{"formula": "Cd5Te4S", "sg": "R3m", "xc": "r2SCAN with spin–orbit coupling", "remark": "The undoped crystal's own electrons and holes change the coefficient by 10 μV/K or more up to 10¹⁸ per cm³ at 600 K and up to 10¹⁹ at 900 K, and the second set's often at heavier doping and lower temperature too. Those values hang on the gap, and on giving electrons and holes the same relaxation time. r2SCAN usually makes a gap too narrow. HSE06 gives these bands a gap of 0.84 eV", "intrinsic carrier concentration n_i at room temperature [cm⁻³]": 2.2e+14, "intrinsic carrier concentration n_i at T = 600 K [cm⁻³]": 8e+16, "intrinsic carrier concentration n_i at T = 900 K [cm⁻³]": 8.2e+17}
{"formula": "BiSrS2F", "sg": "P4/nmm", "xc": "HSE06 with spin–orbit coupling", "intrinsic carrier concentration n_i at T = 600 K [cm⁻³]": 1.1e+17, "intrinsic carrier concentration n_i at T = 900 K [cm⁻³]": 1.7e+18}
{"formula": "AlCu4", "sg": "P213", "xc": "r2SCAN with spin–orbit coupling", "remark": "The undoped crystal's own electrons and holes change the coefficient by 10 μV/K or more up to 10²¹ per cm³ at 300 K, up to 10²¹ at 600 K and up to 10²¹ at 900 K, and the second set's often at heavier doping and lower temperature too. Those values hang on the overlap, and on giving electrons and holes the same relaxation time. r2SCAN can close a real gap. HSE06 gives these bands no gap", "intrinsic carrier concentration n_i at room temperature [cm⁻³]": 3.1e+21, "intrinsic carrier concentration n_i at T = 600 K [cm⁻³]": 3.1e+21, "intrinsic carrier concentration n_i at T = 900 K [cm⁻³]": 3.1e+21}
{"formula": "Tl2CdGeTe4", "sg": "I-42m", "xc": "HSE06 with spin–orbit coupling", "intrinsic carrier concentration n_i at room temperature [cm⁻³]": 1.4e+14, "intrinsic carrier concentration n_i at T = 600 K [cm⁻³]": 1.4e+17, "intrinsic carrier concentration n_i at T = 900 K [cm⁻³]": 2e+18}
{"formula": "TiBi3Ag3S8", "sg": "R-3m", "xc": "r2SCAN with spin–orbit coupling", "remark": "The undoped crystal's own electrons and holes change the coefficient by 10 μV/K or more up to 10¹⁸ per cm³ at 600 K and up to 10¹⁹ at 900 K, and the second set's often at heavier doping and lower temperature too. Those values hang on the gap, and on giving electrons and holes the same relaxation time. r2SCAN usually makes a gap too narrow. HSE06 gives these bands a gap of 0.89 eV", "intrinsic carrier concentration n_i at room temperature [cm⁻³]": 1.8e+15, "intrinsic carrier concentration n_i at T = 600 K [cm⁻³]": 1.3e+18, "intrinsic carrier concentration n_i at T = 900 K [cm⁻³]": 1.5e+19}
{"formula": "Al2Sr3Ge4", "sg": "C2/m", "xc": "HSE06 with spin–orbit coupling", "intrinsic carrier concentration n_i at room temperature [cm⁻³]": 9.3e+18, "intrinsic carrier concentration n_i at T = 600 K [cm⁻³]": 2.2e+19, "intrinsic carrier concentration n_i at T = 900 K [cm⁻³]": 4.4e+19}
{"formula": "In4CdSb4Se", "sg": "R3m", "xc": "r2SCAN with spin–orbit coupling", "remark": "The undoped crystal's own electrons and holes change the coefficient by 10 μV/K or more up to 10¹⁸ per cm³ at 300 K, up to 10¹⁹ at 600 K and up to 10²⁰ at 900 K, and the second set's often at heavier doping and lower temperature too. Those values, of which some even have their sign reversed, hang on the gap, and on giving electrons and holes the same relaxation time. r2SCAN can close a real gap. HSE06 gives these bands a gap of 0.09 eV", "intrinsic carrier concentration n_i at room temperature [cm⁻³]": 6.5e+17, "intrinsic carrier concentration n_i at T = 600 K [cm⁻³]": 2.3e+18, "intrinsic carrier concentration n_i at T = 900 K [cm⁻³]": 5.7e+18}
{"formula": "Ga13Nb5", "sg": "Cmmm", "xc": "r2SCAN with spin–orbit coupling", "remark": "The undoped crystal's own electrons and holes change the coefficient by 10 μV/K or more up to 10²¹ per cm³ at 300 K, up to 10²¹ at 600 K and up to 10²¹ at 900 K, and the second set's often at heavier doping and lower temperature too. Those values hang on the overlap, and on giving electrons and holes the same relaxation time. HSE06 gives these bands no gap", "intrinsic carrier concentration n_i at room temperature [cm⁻³]": 3.2e+21, "intrinsic carrier concentration n_i at T = 600 K [cm⁻³]": 3.3e+21, "intrinsic carrier concentration n_i at T = 900 K [cm⁻³]": 3.4e+21}
{"formula": "CuBiOSe", "sg": "P4/nmm", "xc": "r2SCAN with spin–orbit coupling", "remark": "The undoped crystal's own electrons and holes change the coefficient by 10 μV/K or more up to 10¹⁸ per cm³ at 300 K, up to 10²⁰ at 600 K and up to 10²⁰ at 900 K, and the second set's often at heavier doping and lower temperature too. Those values, of which some even have their sign reversed, hang on the gap, and on giving electrons and holes the same relaxation time. r2SCAN usually makes a gap too narrow. HSE06 gives these bands a gap of 0.72 eV", "intrinsic carrier concentration n_i at room temperature [cm⁻³]": 2.4e+17, "intrinsic carrier concentration n_i at T = 600 K [cm⁻³]": 7.8e+18, "intrinsic carrier concentration n_i at T = 900 K [cm⁻³]": 3.5e+19}
{"formula": "Zr3HfS8", "sg": "R-3m", "xc": "HSE06 with spin–orbit coupling", "intrinsic carrier concentration n_i at T = 900 K [cm⁻³]": 1e+16}
{"formula": "Al3AsTe3", "sg": "Cm", "xc": "r2SCAN with spin–orbit coupling", "remark": "The undoped crystal's own electrons and holes change the coefficient by 10 μV/K or more up to 10¹⁹ per cm³ at 900 K, and the second set's often at heavier doping and lower temperature too. Those values hang on the gap, and on giving electrons and holes the same relaxation time. r2SCAN usually makes a gap too narrow. HSE06 gives these bands a gap of 1.13 eV", "intrinsic carrier concentration n_i at T = 600 K [cm⁻³]": 3.1e+16, "intrinsic carrier concentration n_i at T = 900 K [cm⁻³]": 8.6e+17}
{"formula": "In2Te5", "sg": "I4/m", "xc": "HSE06 with spin–orbit coupling", "intrinsic carrier concentration n_i at T = 900 K [cm⁻³]": 2.4e+16}
{"formula": "PtK2Te2", "sg": "Immm", "xc": "r2SCAN with spin–orbit coupling", "remark": "The undoped crystal's own electrons and holes change the coefficient by 10 μV/K or more up to 10¹⁹ per cm³ at 900 K, and the second set's often at heavier doping and lower temperature too. Those values, of which some even have their sign reversed, hang on the gap, and on giving electrons and holes the same relaxation time. r2SCAN usually makes a gap too narrow. HSE06 gives these bands a gap of 1.39 eV", "intrinsic carrier concentration n_i at T = 600 K [cm⁻³]": 2.2e+16, "intrinsic carrier concentration n_i at T = 900 K [cm⁻³]": 9.8e+17}
{"formula": "ScCuS2", "sg": "P3m1", "xc": "HSE06 with spin–orbit coupling", "intrinsic carrier concentration n_i at T = 900 K [cm⁻³]": 2.1e+15}
{"formula": "Sn3Rh9Y3Si2", "sg": "P-62m", "xc": "r2SCAN with spin–orbit coupling", "remark": "The undoped crystal's own electrons and holes change the coefficient by 10 μV/K or more up to 10²¹ per cm³ at 300 K, up to 10²¹ at 600 K and up to 10²¹ at 900 K, and the second set's often at heavier doping and lower temperature too. Those values, of which some even have their sign reversed, hang on the overlap, and on giving electrons and holes the same relaxation time. HSE06 gives these bands no gap", "intrinsic carrier concentration n_i at room temperature [cm⁻³]": 4.1e+21, "intrinsic carrier concentration n_i at T = 600 K [cm⁻³]": 4.1e+21, "intrinsic carrier concentration n_i at T = 900 K [cm⁻³]": 4.1e+21}
{"formula": "ZnCdGe2As4", "sg": "I-4", "xc": "r2SCAN with spin–orbit coupling", "remark": "The undoped crystal's own electrons and holes change the coefficient by 10 μV/K or more up to 10¹⁹ per cm³ at 600 K and up to 10¹⁹ at 900 K, and the second set's often at heavier doping and lower temperature too. Those values, of which some even have their sign reversed, hang on the gap, and on giving electrons and holes the same relaxation time. r2SCAN usually makes a gap too narrow. HSE06 gives these bands a gap of 0.69 eV", "intrinsic carrier concentration n_i at room temperature [cm⁻³]": 7.5e+15, "intrinsic carrier concentration n_i at T = 600 K [cm⁻³]": 3.1e+17, "intrinsic carrier concentration n_i at T = 900 K [cm⁻³]": 1.7e+18}